DFT results

## AlB2-type B₂Y
PBE results
density of states within about 0.4 eV of the Fermi energy: 0.328 states/eV per atom

## Se₄TaW (P6̄m2)
r2SCAN+rVV10 results
density of states within about 0.4 eV of the Fermi energy: 0.344 states/eV per atom

## Cu₂ScY (Fm3̄m)
PBE results
density of states within about 0.4 eV of the Fermi energy: 0.798 states/eV per atom
VRH shear modulus G: 31.30 GPa
Young's modulus (Voigt–Reuss–Hill average): 82.94 GPa
frequency of the highest optical mode at Γ in the computed cell: 195.0 cm^-1
VRH Poisson's ratio: 0.325
longitudinal wave velocity of the polycrystalline aggregate: 4.619 km/s

## WVS4 (P-6m2)
r2SCAN results
density of states within about 0.4 eV of the Fermi energy: 0.176 states/eV per atom
degree of spin polarisation around EF: -56.28 %
largest local spin magnetic moment μ_spin: 0.996 μB

## ordered Sn₀.₃₇₅Si₀.₆₂₅ (P3m1), B incorporated on the Si sublattice (site 3 of 5), 1 out of 20
LDA results
density of states within about 0.4 eV of the Fermi energy: 0.088 states/eV per atom

## Al₂CuPt (P4/mmm), Ir incorporated on the Pt sublattice, 25% Ir substitution
PBEsol results
density of states within about 0.4 eV of the Fermi energy: 0.281 states/eV per atom